First-principles data

According to HSE, Hg2Zn3SSe4 (space group R3m) has a conventional cell volume (hexagonal axes) of 747.2 Å³ and a number of formula units Z of 3.
At the GGA-PBE level, Zn6TeSe5 (space group R32) shows a cell volume (hexagonal axes) of 738.4 Å³, a number of formula units Z of 3 and a volume per atom of 20.51 Å³.
According to GGA-PBEsol, Zr5TiZn6 (space group Cmmm) has a conventional cell volume (Z = 2) of 416.9 Å³.
According to LDA, Ti5Re3Pt (space group P3m1) has a cell volume of 130.6 Å³ and a number of formula units Z of 1.
According to r²SCAN, RbKBeH4 (space group Cmcm) has a unit-cell volume of 465.6 Å³ and a number of atoms in the cell of 28.
According to GGA-PBEsol, ZrTiFe7 (space group Cm) has a volume of the unit cell (18 atoms) of 225.3 Å³ and a volume per atom of 12.52 Å³.
At the GGA-PBEsol level, Ca3GeS (space group Pnma) shows a volume of the unit cell of 537.8 Å³ and a number of atoms in the cell of 20.
According to HSE, CuGaSe2 (CGSe) (space group I-42m) has a unit cell volume (16 atoms) of 394.1 Å³ and a volume per atom of 24.63 Å³.
According to r²SCAN, Li4LaPd2 (space group P42/mnm) has a cell volume V (Z = 2) of 257.0 Å³ and a volume per atom of 18.36 Å³.
According to r²SCAN, LaYInZn (space group F-43m) has a unit cell volume (16 atoms) of 432.1 Å³.
At the OFR2 level, RuSi2 (space group Fm-3m) shows a unit cell volume of 179.0 Å³ and a number of formula units Z of 4.
According to GGA-PBE, Ta7Co6C8 (space group P6/m) has a cell volume of 235.4 Å³ and a number of formula units Z of 1.
At the r²SCAN level, K2LiRhH6 (space group P-3m1) shows a conventional cell volume of 138.5 Å³, a number of formula units Z of 1 and a volume per atom of 13.85 Å³.
At the r²SCAN level, Pu3Co (space group Cmcm) shows a unit-cell volume of 376.2 Å³ and a number of atoms in the cell of 16.
According to HSE, InGa5PAs5 (space group P3m1) has a unit cell volume (12 atoms) of 280.6 Å³ and a volume per atom of 23.39 Å³.
According to GGA-PBEsol, Ba4SrAu5 (space group P4/mmm) has a conventional cell volume (10 atoms) of 292.8 Å³ and a volume per atom of 29.28 Å³.
At the LDA level, MgInF6 (space group Fm-3m) shows a cell volume V of 501.0 Å³ and a number of formula units Z of 4.
According to SCAN, rock-salt InN (space group Fm-3m) has a volume of the conventional unit cell of 100.3 Å³ and a number of formula units Z of 4.
At the r²SCAN level, GeTa(PO4)3 (space group R3c) shows a unit cell volume (hexagonal axes) of 1348 Å³ and a number of formula units Z of 6.
According to r2SCAN+D4, Kr (krypton) (space group P6_3/mmc) has a cell volume V (2 atoms) of 91.54 Å³ and a volume per atom of 45.77 Å³.
According to r2SCAN+SOC, HfTa2 (space group P6/mmm) has a cell volume V (Z = 1) of 59.16 Å³.
According to LAK, Sr2TiPbO6 (space group Fm-3m) has a volume of the unit cell of 553.0 Å³ and a number of atoms in the cell of 40.
At the r²SCAN level, RbCdP (space group P6_3/mmc) shows a unit cell volume of 180.6 Å³ and a number of atoms in the cell of 6.
According to HSE, rutile tin(IV) oxide has a unit cell volume of 72.12 Å³ and a number of atoms in the cell of 6.
According to HSE, Rh4BiP3S4 (space group R3) has a volume of the unit cell (hexagonal axes) of 576.9 Å³ and a number of atoms in the cell of 36.
According to SevenNet-l3i5+D3(BJ) (machine-learned potential), triclinic CaGe2O5 has a unit cell volume (Z = 2) of 184.5 Å³.
At the r²SCAN level, Zr2SiO6 (space group C2/c) shows a unit cell volume of 750.2 Å³ and a number of formula units Z of 8.
At the r2SCAN+rVV10 level, chalcopyrite magnesium germanium diphosphide shows a volume of the unit cell of 349.8 Å³ and a number of formula units Z of 4.
At the GFN1-xTB (tight binding) level, ZrSi4C5 (space group P3m1) shows a unit cell volume (Z = 1) of 123.7 Å³.
At the MACE-MPA-0 (machine-learned potential) level, MoRh2Pt (space group Pmm2) shows a volume of the unit cell of 59.10 Å³ and a number of formula units Z of 1.
At the MACE-MPA-0 (machine-learned potential) level, CaCo2SiP (space group Fmm2) shows a unit cell volume (20 atoms) of 295.9 Å³.
According to GGA-PBEsol, TlGaF6 (space group R-3) has a cell volume V (hexagonal axes) of 327.8 Å³ and a number of atoms in the cell of 24.